Computed values

Ca5Pt2In [I4/mcm] / r2SCAN / convex hull distance ΔE_hull 0.0 meV/atom / cohesive energy (E_coh) 3.81 eV/atom / Fermi-level density of states 0.29 per eV per atom / bare Sommerfeld coefficient 5.36 mJ/(mol K²) / theoretical density 5.28 g/cc / formation enthalpy with spin-orbit coupling -0.764 eV/atom
Ca2Cu4AuAs3 [P-4m2] / r2SCAN / convex hull distance ΔE_hull 48 meV/atom / cohesive energy (E_coh) 3.72 eV/atom / Fermi-level density of states 0.32 per eV per atom / bare Sommerfeld coefficient 7.5 mJ/(mol K²) / theoretical density 7.10 g/cc / formation enthalpy with spin-orbit coupling -0.546 eV/atom
C11b Cr2Al [I4/mmm], -1.6% biaxial strain in the (110) plane / PBEsol+DMFT / γ_el 9.423 mJ/(mol K²)
calcite-type manganese carbonate (MnCO3) / r²SCAN+U / phonon entropy at 50 K 4.0 J/(mol K) / phonon entropy at 100 K 20.0 J/(mol K) / phonon entropy at 200 K 55.0 J/(mol K) / phonon entropy at 298 K 83.5 J/(mol K) / phonon entropy at 600 K 147.5 J/(mol K) / phonon entropy at 1000 K 203.5 J/(mol K) [experimental value: standard entropy 98 J/(mol K) (rhodochrosite, 298.15 K)]